Computed values

According to strained cells' levels (r2SCAN, without spin-orbit coupling), YP$_{5}$ (yttrium phosphide) [P2$_{1}$/m, #11] (temperature: 300, bands: hse06, carriers: holes, doping: 19) has a holes' deformation potential of 1.0 eV.
At the r2SCAN level, TlErTe$_{2}$ (thallium erbium telluride) [R-3m, #166] (temperature: 600, carriers: holes, doping: 19) (remark: 4f levels left out) shows a holes' deformation potential of 3.4 eV.
According to strained cells' levels (r2SCAN, without spin-orbit coupling), defect chalcopyrite Ga$_{2}$ZnS$_{4}$ (temperature: 300, bands: hse06, carriers: holes, doping: 19) has a holes' deformation potential of 1.2 eV.
According to r2SCAN, spinel Al$_{2}$CdO$_{4}$ (temperature: 300, carriers: holes, doping: 19) has a holes' deformation potential of 0.4 eV, an electronic permittivity, as AMSET was given it of 3.4, a static permittivity, as AMSET was given it of 9.2, a polar phonon's effective energy of 80 meV and a longitudinal modulus, as AMSET was given it of 291 GPa.
At the strained cells' levels (r2SCAN, without spin-orbit coupling) level, orthorhombic SiP2 [Pbam] (temperature: 300, bands: hse06, carriers: holes, doping: 19) shows a holes' deformation potential of 2.2 eV.
According to strained cells' levels (r2SCAN, without spin-orbit coupling), SnICl [Pnma, #62] (temperature: 300, bands: hse06, carriers: holes, doping: 19) has a holes' deformation potential of 1.7 eV.